Simulation summary

crystal & space group & functional & remark & result \\
\hline
rhombohedral Bi2CaTe4 & R-3m, No. 166 & r²SCAN+rVV10 & no self-trapped carrier was found & stabilization energy due to electron self-trapping 0.00 eV; energy gain from electron self-localization on a metal or metalloid atom 0.00 eV \\
trigonal Ti4Rb5O6F9 & P-3m1, No. 164 & DFT-r2SCAN & - & stabilization energy due to electron self-trapping 0.75 eV; depth of the electron polaron state below the conduction band minimum 1.93 eV; energy gain from electron self-localization on a metal or metalloid atom 0.75 eV \\
tetragonal Hf2Ba3O7 & I4/mmm, No. 139 & DFT-r2SCAN & no self-trapped carrier was found & stabilization energy due to electron self-trapping 0.00 eV; energy gain from electron self-localization on a metal or metalloid atom 0.00 eV \\
cubic potassium niobate & Fd-3m, No. 227 & DFT-r2SCAN & - & stabilization energy due to electron self-trapping 0.20 eV; depth of the electron polaron state below the conduction band minimum 0.78 eV; energy level below the CBM of an electron self-trapped on Nb 0.78 eV \\
rhombohedral lithium tungstate & R-3, No. 148 & DFT-r2SCAN & - & stabilization energy due to electron self-trapping 1.08 eV; depth of the electron polaron state below the conduction band minimum 2.37 eV; energy level below the CBM of an electron self-trapped on W 2.37 eV \\